Task: estimate the r2SCAN result for CdBiAs [P3m1, No. 156].
Answer: density of states within about 0.4 eV of the Fermi level 0.381 states/eV per atom and highest zone-centre vibration of the computed cell 151.2 cm⁻¹

Task: estimate the SCAN+rVV10 result for an Ag-on-Ti substitution (Ag_Ti) in Ti2WRu6Al3 [P-3m1, No. 164] (1/6 substitution).
Answer: density of states within about 0.4 eV of the Fermi level 0.270 states/eV per atom

Q: What does HSE06 give for Sr2Pd3AlSi4 [C222]?
A: The density of states within about 0.4 eV of the Fermi level is 0.304 states/eV per atom.

Task: estimate the LDA (VWN) result for WMoGe4 [P4/mmm].
Answer: density of states within about 0.4 eV of the Fermi level 0.269 states/eV per atom

Q: What does MVS give for the neutral S self-interstitial (S_i) in BaCu3S3 [Pm-3n, No. 223] (simulation box of 28 atoms)?
A: The density of states within about 0.4 eV of the Fermi level is 0.379 states/eV per atom.

Q: What does LDA give for Hf4C2SO [C2/m]?
A: The density of states within about 0.4 eV of the Fermi level is 0.265 states/eV per atom.

Q: What does PBEsol give for In3NAsSb [Cm, No. 8]?
A: The density of states within about 0.4 eV of the Fermi level is 0.196 states/eV per atom.

Task: estimate the rev-vdW-DF2 result for an Al-on-Mg substitution (Al_Mg) in MgHf2In3 [Cmmm, No. 65] (1/6 substitution).
Answer: density of states within about 0.4 eV of the Fermi level 0.398 states/eV per atom

Q: What does LDA give for FeCo2In2Ga2 [Fmmm] (remark: doubtful: the cells may be in different spin or electronic states, so their differences needn't come from the stated change)?
A: The density of states within about 0.4 eV of the Fermi level is 0.788 states/eV per atom.

Q: What does optB88-vdW give for Nb3CuAu2Zn6 [Cmmm, No. 65] ([010] axis strained uniaxially by -3.6%)?
A: The density of states within about 0.4 eV of the Fermi level is 0.420 states/eV per atom.

Q: What does optB88-vdW give for a neutral vacant Sr site (Va_Sr) in SrCaIr2Si2 [P4mm, No. 99] (simulation box of 24 atoms)?
A: The density of states within about 0.4 eV of the Fermi level is 0.488 states/eV per atom.

Q: What does r2SCAN give for ZrNbSi2As2 [P4mm, No. 99]?
A: The density of states within about 0.4 eV of the Fermi level is 0.264 states/eV per atom.

Q: What does LDA give for a Zn-on-Co substitution (Zn_Co) in CsCo2Se2 [I4/mmm, No. 139] (10% Zn doping)?
A: The density of states within about 0.4 eV of the Fermi level is 0.900 states/eV per atom, the spin polarisation near the Fermi level is 4.15 %, the net spin moment of the cell is 7.05 μB and the largest spin moment on one atom is 0.736 μB.

Q: What does MS1 give for a P-on-B substitution (P_B) in AlB2-type ZrB2 (1/16 substitution)?
A: The density of states within about 0.4 eV of the Fermi level is 0.195 states/eV per atom.

Task: estimate the HSE06 result for La2SbSe [Fd-3m, No. 227].
Answer: density of states within about 0.4 eV of the Fermi level 0.334 states/eV per atom

Q: What does mBEEF give for a neutral Nb-on-Al antisite (next to 8 Al, 2 Mo, 1 Nb and 1 Ti) in TiNbMo2Al12 [I4/mmm] (32-atom cell)?
A: The density of states within about 0.4 eV of the Fermi level is 0.366 states/eV per atom.

Q: What does rev-vdW-DF2 give for TaSiC2 [P3m1, No. 156]?
A: The density of states within about 0.4 eV of the Fermi level is 0.325 states/eV per atom.

Task: estimate the PBEsol result for TiAu2 [I4/mmm, No. 139].
Answer: density of states within about 0.4 eV of the Fermi level 0.689 states/eV per atom, spin polarisation near the Fermi level 19.13 % and largest spin moment on one atom 0.240 μB

Task: estimate the r2SCAN result for Ba2MgAu6Si [R-3m, No. 166].
Answer: density of states within about 0.4 eV of the Fermi level 0.381 states/eV per atom

Q: What does GFN1-xTB (tight binding) give for a neutral vacant Nb site (Va_Nb) in WNbS4 [P-6m2, No. 187] (simulation box of 24 atoms)?
A: The density of states within about 0.4 eV of the Fermi level is 0.493 states/eV per atom.

Q: What does r2SCAN+rVV10 give for Si6C5Sn [P3m1] (at 1 GPa)?
A: The density of states within about 0.4 eV of the Fermi level is 0.223 states/eV per atom.

Task: estimate the TPSS result for a Pd-on-Hf substitution (Pd_Hf) in B1 HfC (6.25% Pd doping).
Answer: density of states within about 0.4 eV of the Fermi level 0.161 states/eV per atom

Task: estimate the PBEsol result for Nb4VC2N3 [P3m1, No. 156].
Answer: density of states within about 0.4 eV of the Fermi level 0.490 states/eV per atom

Task: estimate the MS-B86bl result for Zn5S3Se2 [Immm, No. 71].
Answer: density of states within about 0.4 eV of the Fermi level 0.214 states/eV per atom